- orthorhombic hafnium monosilicide (Cmcm, #63): SevenNet-l3i5 (machine-learned potential) unit-cell volume (Z = 4) 136.6 Å³
- CaMn4BiO7 (C2): PBE+U unit-cell volume 375.2 Å³, number of atoms in the cell 26
- monoclinic Hg3Se2Te (Cc, #9): PET-OMAD-S+D3(BJ) (machine-learned potential) unit-cell volume (Z = 4) 710.0 Å³, volume per atom 29.58 Å³
- tetragonal Mg2Sc2Cu (I4/mmm, #139): PET-OMat-S (machine-learned potential) unit-cell volume (Z = 2) 209.0 Å³
- Ti4AuAg (P4/mmm): DFT (PBEsol) unit-cell volume (Z = 1) 99.59 Å³
- monoclinic CsRbWMo2Tc3Sb3Se3 (P21/m, #11): HSEsol unit-cell volume 729.7 Å³, number of atoms in the cell 28
- rhombohedral Lu2Co15Ni2 (R-3m, #166): r2SCAN meta-GGA unit-cell volume (hexagonal axes, 57 atoms) 702.8 Å³
- Ba2HgSb2 (Ibam): DFT (PBE) unit-cell volume 777.2 Å³, number of atoms in the cell 20